Calculated properties

Formula	Space group	Method	Result
Sr2NpPuO6	P21/c	DFT-r2SCAN	effective density of valence states at 300 K 9.6e+19 per cm³; distance to the next valence band of its spin 0.00 eV; distance to the valence top of the other spin 2.37 eV
monoclinic Ag(HF2)2F2	#12	r²SCAN+rVV10	effective density of valence states at 300 K 5.1e+20 per cm³; distance to the next valence band of its spin 0.03 eV
triclinic C20H18N4O15P2V4	#2	r²SCAN+rVV10	effective density of valence states at 300 K 1.4e+21 per cm³; distance to the next valence band of its spin 1.31 eV
monoclinic calcium scandium tungsten oxide (Ca2ScWO6)	#14	r²SCAN+U	effective density of valence states at 300 K 7.7e+19 per cm³; distance to the next valence band of its spin 0.09 eV; distance to the valence top of the other spin 2.65 eV
tetragonal rubidium sodium technetium oxide (RbNaTcO4)	#82	DFT-r2SCAN	effective density of valence states at 300 K 8.3e+20 per cm³
triclinic europium niobium oxide (Eu3NbO7)	#2	DFT-r2SCAN	effective density of valence states at 300 K 5e+20 per cm³; distance to the next valence band of its spin 0.00 eV; distance to the valence top of the other spin 1.15 eV
triclinic Mn2Si4O11	#2	r²SCAN+U	effective density of valence states at 300 K 4.7e+20 per cm³; distance to the next valence band of its spin 0.00 eV; distance to the valence top of the other spin 0.15 eV
monoclinic potassium silver neptunium chloride (K2AgNpCl8)	#10	r²SCAN+rVV10	effective density of valence states at 300 K 3.4e+20 per cm³; distance to the next valence band of its spin 0.00 eV; distance to the valence top of the other spin 0.10 eV
Eu2Si2O7	P21/c	DFT-r2SCAN	effective density of valence states at 300 K 1.4e+20 per cm³; distance to the next valence band of its spin 0.00 eV; distance to the valence top of the other spin 0.24 eV
rhombohedral rubidium yttrium neptunium telluride (Rb3Y3NpTe8)	#166	r²SCAN+rVV10	effective density of valence states at 300 K 4.8e+19 per cm³; distance to the next valence band of its spin 0.00 eV; distance to the valence top of the other spin 0.06 eV
tetragonal Cs2IrO2Cl4	#139	r²SCAN+rVV10	effective density of valence states at 300 K 9.3e+20 per cm³; distance to the next valence band of its spin 0.96 eV; distance to the valence top of the other spin 0.95 eV
monoclinic cerium praseodymium bromide (CePrBr5)	#11	r²SCAN+rVV10	effective density of valence states at 300 K 1.4e+20 per cm³; distance to the next valence band of its spin 0.01 eV
trigonal sodium silver iridium fluoride (NaAgIrF6)	#163	DFT-r2SCAN	effective density of valence states at 300 K 6e+19 per cm³; distance to the next valence band of its spin 0.14 eV; distance to the valence top of the other spin 0.18 eV